[HSE06 + spin-orbit coupling] AlxGa1−xN (x = 0.6875)/GaN heterojunction on a (10−10) Al0.6875Ga0.3125N substrate: ΔEc (second layer relative to the first layer) = -0.742 eV, theoretical energy gap of the first layer = 4.77 eV, theoretical energy gap of the second layer = 3.41 eV
[DFT-r2SCAN] BaSr2SnO5 (Immm): b-axis hole effective mass = 0.79 mₑ, effective mass of holes in the c direction = 8.9 mₑ, a-axis hole mass mh,a = 14 mₑ
[SevenNet-0 (machine-learned potential)] NiCu2In4 (R-3m): E_f = -0.01 eV atom⁻¹
[r²SCAN+rVV10] TaFe2As3 (I4/mmm) (remark: the magnetic order is undecided): magnetization M = 0.88 μ_B/atom
[r²SCAN+rVV10 with HSE06 band edges] CsCl-type LiTl(100) contact on orthorhombic Rb2Se3(010) (remark: this method failed a lab check: a barrier's change between two metals on one substrate): electron injection barrier = 0.17 eV, hole injection barrier = 1.38 eV
[r²SCAN+rVV10] Tl2Sc2NpS6 (C2/m): band center ε_5f − E_VBM of occupied Np states = -0.59 eV, 3p-projected electron count per S site in the occupied bands = 4.6, band center ε_3p − E_VBM of occupied S states = -2.19 eV
[r²SCAN+U] La4CoO8 (C2/c): E_f = -3.12 eV atom⁻¹
[r²SCAN+rVV10 and r²SCAN] RbAuS (Cmcm): electron Fröhlich parameter αe = 2.06, electron-polaron binding energy Eb = 31 meV, electron-polaron mass m_pol = 0.67 mₑ, Fröhlich electron-phonon coupling parameter for holes = 3.05, hole-polaron binding energy Eb = 46 meV, polaron effective mass mp* (holes) = 2.0 mₑ
[DFT-r2SCAN] CsSbO(OH)4 (P-1): elastic constant C11 = 33.2 GPa, elastic constant C12 = 18.8 GPa, elastic constant C13 = 17.4 GPa, elastic constant C22 = 47.4 GPa, elastic constant C23 = 23.3 GPa, elastic constant C33 = 62.7 GPa
[PBEsol+U+V] Cu2ZnMnIn2O6 (Pm), element: Mn: mean linear-response U = 6.71 eV, linear-response inter-site V averaged over the ligands = 1.06 eV, d character of the VBM (PBEsol+U+V) = 70 %
[r²SCAN+rVV10] Ba6Rh2P (C2/m): magnetization M = 0.04 μ_B/atom
[DFT-r2SCAN] CuCdAuSiSe4 (I-4): volume per atom = 23.7 Å³/atom
[DFT-HSE06] Ba3MgH8 (P63mc): theoretical minimum direct energy gap = 3.96 eV, theoretical Eg (with SOC) = 3.62 eV
[r²SCAN with HSE06 band edges] zinc gallium selenide (P-42m), Se-site N, growth conditions most conducive to defect formation (remark: further charges may be stable): defect formation energy at mid-gap = 2.48 eV
[DFT-r2SCAN] Mg5AuGa4 (P4/mmm): lightness (L*) = 93, a* (CIELAB colour) = 3, b* (CIELAB color) = 13, chroma (C*ab) = 13
[DFT-r2SCAN] Sr2ZnGa3Al4 (P-4m2) (remark: metallic, and in good metals electrons carry most of the heat): electronic thermal conductivity LσT at 300 K (Wiedemann–Franz) = 33 W m-1 K-1, B/G = 1.72, longitudinal sound velocity = 4.92 km s⁻¹, shear sound velocity = 2.81 km s⁻¹, average speed of sound = 3.13 km s⁻¹, Debye temperature TD = 338 K, glass limit of κ_lat = 0.77 W m-1 K-1